Simulation summary

r²SCAN+U gives K$_{2}$NpO$_{6}$Sr$_{2}$ (space group C2/m) a Np-projected spin moment magnitude from a calculation with spin-orbit coupling of 0.99 μ_B and a spin contribution to the total magnetic moment with SOC of 0.95 μB per formula unit. r²SCAN predicts that Ti5CS4 (space group R-3m) has a ΔE$_{f}$ of -1.55 eV/atom. PET-OMat-S (machine-learned potential) predicts that NiCuIn2Bi4 (space group P3m1) has a ΔE$_{f}$ of 0.08 eV/atom. r²SCAN predicts that AlGaMg$_{2}$ (space group C2/m) has an average volume of magnesium atoms by Bader partitioning of 6.8 Å^3, an average volume of gallium atoms by Bader partitioning of 31.8 Å^3 and an average volume of aluminum atoms by Bader partitioning of 29.3 Å^3. r²SCAN+rVV10 predicts that C$_{12}$H$_{24}$INaO$_{6}$ (space group R$\bar{3}$) has an elastic stiffness C15 of -1.8 GPa. r²SCAN gives Ca$_{3}$Ir$_{3}$La$_{2}$O$_{14}$ (space group C2/m) a number of 2p electrons per oxygen atom in filled states of 4.9 and an oxygen 2p band centre (filled states only, Fermi level at zero) of -3.16 eV. r²SCAN gives YScGe (space group P-62m) a ⟨q$_{Bader}$⟩(Y) of 1.41 e, a ⟨q$_{Bader}$⟩(Sc) of 1.18 e and a ⟨q$_{Bader}$⟩(Ge) of -2.59 e. HSE06 + SOC predicts that free carriers (electrons) in F$_{3}$HgK (space group Pm$\bar{3}$m) has a 900 K Seebeck coefficient when doped to 1e+18 carriers per cubic centimeter of -515 μV K⁻¹, a 900 K Seebeck coefficient when doped to 1e+19 carriers per cubic centimeter of -319 μV K⁻¹ and a 900 K Seebeck coefficient when doped to 1e+20 carriers per cubic centimeter of -140 μV K⁻¹. r²SCAN+rVV10 predicts that AsKP$_{2}$S$_{6}$ (space group P2$_{1}$) has a m$_{e}$* of 2.50 m0. r²SCAN gives Cs$_{3}$Sc$_{8}$Se$_{16}$Th$_{3}$ (space group R$\bar{3}$m) a calculated density of 5.48 g/cc, an E$_{hull}$ (compound itself excluded from the hull) of 31 meV/atom, a cohesive energy of 4.95 eV/atom and a density of states at the Fermi energy of 0.42 per eV per atom. r²SCAN gives Ir$_{4}$NiV$_{5}$ (space group P4/mmm) a saturation magnetisation μ_0M_s of 0.34 T and a spin polarization at the Fermi level of 8 %. r²SCAN gives Al$_{5}$Mn (space group P6$_{3}$22) a volume of 14.9 Å³ per atom.